DFT results

According to DFT-HSE06, MgCa2As2 [Cmc21, no. 36] has a calculated smallest valence-to-conduction band separation at the same k-point of 2.17 eV and a calculated energy gap including spin-orbit interaction of 1.82 eV.

At the DFT-r2SCAN level, the Mg_Tl defect in RhTlFr2F6 [Fm-3m, no. 225] (on 1 of 4 sublattice sites) shows a total spin moment per cell of 1 μB and a maximum spin magnetic moment on a single atom of 0.267 μB.

At the DFT-r2SCAN level, Cu2AlBSe4 [I-4] shows a maximum phonon wavenumber of 561 1/cm, an ω_LO,max at Γ of 550 1/cm, an average phonon frequency of 222 1/cm, a Debye temperature from the mean lattice vibrational frequency of 427 K, a width of the largest phonon bandgap of 141 1/cm and a ZPE of 41.4 meV per atom.

At the DFT-r2SCAN level, Sc6P2OS3 [C2/m] shows a C46 of -8.0 GPa.

According to DFT-r2SCAN, CrVB3 [Cmcm, no. 63] has a largest magnetic moment from the spin density integrated over an atomic sphere of 1.13 μB.

According to r²SCAN+rVV10, C6H10N3O11P2Tb [C2/c, no. 15] has a C46 of -0.8 GPa.

At the r²SCAN+rVV10 level, HfCuBi [I4/mmm] shows an electronic DOS at the Fermi energy of 0.41 per eV per atom.

According to the learned potential PET-MAD, at its own relaxed structure and not DFT's, La2SbO5 [P-1] has an equilibrium volume predicted by a machine-learned interatomic potential of 15.75 A^3/atom, a formation energy from a machine learning potential at its own optimized geometries of -2.925 eV atom⁻¹ and a MLIP energy above competing phases (MLIP-relaxed structures) of 71 meV per atom.